Calculated properties

Crystal	Space group	System	Theory	Remark	Result
Te2SO7	Pmn21	at 300 K	r2SCAN+rVV10	-	lattice contribution to the thermal conductivity 1.7 W/mK; phonon thermal conductivity of the isotopically pure crystal 1.7 W/mK; lattice thermal conductivity including grain-boundary scattering (100 nm grains) 1.4 W/mK; thermal diffusivity of the lattice 0.85 mm²/s; C_V/V 2.04 MJ/(m³ K); heat-capacity-weighted anharmonic phonon linewidth as a percentage of frequency 3.2
Ba3MgPt2O9	P63/mmc	at 300 K	r2SCAN	metallic, and in good metals electrons carry most of the heat; the lattice part leaves out scattering by electrons, so may be too high	lattice thermal conductivity along the a axis 3.2 W/mK; lattice thermal conductivity along the b axis 3.2 W/mK; phonon thermal conductivity parallel to c 3.3 W/mK
hexagonal La₃BeAlS₇	P6₃	300 K	r2SCAN	-	lattice contribution to the thermal conductivity 2.3 W/mK; phonon thermal conductivity of the isotopically pure crystal 2.3 W/mK; lattice thermal conductivity including grain-boundary scattering (100 nm grains) 1.6 W/mK; thermal diffusivity of the lattice 1.4 mm²/s; C_V/V 1.65 MJ/(m³ K); heat-capacity-weighted anharmonic phonon linewidth as a percentage of frequency 2.5